Computed values

compound & space group & theory & remark & result \\
\hline
Na2BiSbO4 & C2 & r2SCAN+D3(BJ) & doubtful: it includes the strain energy of another functional's geometry & formation energy per atom -1.6 eV atom⁻¹ \\
Zr10Ga3Sb3 & P-62m & r2SCAN & - & average Bader volume per Zr atom 18.0 Å3; average Bader volume per Ga atom 24.6 Å3; average Bader volume per Sb atom 29.5 Å3 \\